{"compound": "MgPbSe2", "space_group": "C2/m", "system": "(100) surface, 16.2 Å film", "method": "HSE12", "computed band gap Eg [eV]": 1.68}
{"compound": "zinc oxide", "space_group": "R3m, No. 160", "method": "r2SCAN", "average self-force constant of Zn [N/m]": 176, "average self-force constant of O [N/m]": 205}
{"compound": "HfRuIrIn", "space_group": "F-43m", "method": "PBEsol+SOC", "unscreened plasma frequency [eV]": 1.7, "r.m.s. band velocity at the Fermi level [×10⁶ m/s]": 0.41, "sum of the spin-up and spin-down DOS at the Fermi energy [per eV per atom]": 0.11, "electron–phonon coupling constant λ": 0.04, "λtr": 0.04, "energy below which phonons contribute 50% of the transport coupling constant λtr [meV]": 16}
{"compound": "CoAu3Cu2Sn6", "space_group": "C2/m, No. 12", "method": "PET-OMat-S (machine-learned potential)", "Hill-averaged shear modulus GH [GPa]": 25.24, "Young's modulus E in the Hill approximation [GPa]": 68.58, "Poisson's ratio (Voigt–Reuss–Hill average)": 0.358, "longitudinal sound velocity vl (polycrystalline) [km/s]": 3.415, "polycrystalline shear wave velocity [km/s]": 1.604, "elastic-constant Debye temperature TD [K]": 194.8}
{"compound": "Mn3Fe2Ni", "space_group": "I4/mmm", "method": "SevenNet-l3i5 (machine-learned potential)", "c44 [GPa]": 103.2, "Poisson's ratio (Voigt–Reuss–Hill average)": 0.265, "longitudinal sound velocity vl (polycrystalline) [km/s]": 4.828, "polycrystalline shear wave velocity [km/s]": 2.730, "elastic-constant Debye temperature TD [K]": 397.9}
{"compound": "AgAuO2", "space_group": "Pmna", "method": "r2SCAN", "ΔE_hull [meV atom⁻¹]": 13, "atomization energy per atom [eV atom⁻¹]": 3.20, "D_calc [g/cm^3]": 9.54, "E_form (SOC) [eV atom⁻¹]": -0.232}
{"compound": "LaIr2Ge2", "space_group": "P4/nmm", "method": "r2SCAN", "rigidity modulus [GPa]": 57.2, "modulus of elasticity [GPa]": 154, "Poisson's ratio σ": 0.34, "D_calc [g/cm^3]": 11.9, "bulk modulus −V(∂P/∂V) [GPa]": 162, "universal elastic anisotropy (AU)": 0.12}
{"compound": "Ba2Sr6Cu3Co5O24", "space_group": "P2, No. 3", "method": "r2SCAN+U", "V/N [Å3/atom]": 11.6}